First-principles data

- Mg₇Pd₂Ag (P3m1): DFT (r2SCAN) DOS at the Fermi level 0.37 per eV per atom
- Hg₂SnS (P2₁/m): r2SCAN+rVV10 DOS at the Fermi level 0.13 per eV per atom
- Nb2Ru5Si (Pbam): DFT (r2SCAN) DOS at the Fermi level 0.54 per eV per atom
- NaAg2Np3S8 (R3m): r2SCAN+rVV10 DOS at the Fermi level 0.21 per eV per atom
- Sc₃RuPd₂ (P4/mmm): DFT (r2SCAN) DOS at the Fermi level 0.53 per eV per atom
- Rb₂TaPo₃O₁₂ (R3̄m): DFT (r2SCAN) DOS at the Fermi level 0.18 per eV per atom
- NiPt9In2 (P4/mmm): DFT (r2SCAN) DOS at the Fermi level 0.82 per eV per atom
- cubic quadruple perovskite PbMn₇O₁₂: r2SCAN+U DOS at the Fermi level 0.13 per eV per atom
- Hf5NbN6 (C2/m): DFT (r2SCAN) DOS at the Fermi level 0.26 per eV per atom
- Li₂CaMg₁₀ (Fmmm): DFT (r2SCAN) DOS at the Fermi level 0.58 per eV per atom
- Y₄CTe₃ (Cmmm): r2SCAN+rVV10 DOS at the Fermi level 0.32 per eV per atom
- TaW₃B₄ (Pmm2): DFT (r2SCAN) DOS at the Fermi level 0.31 per eV per atom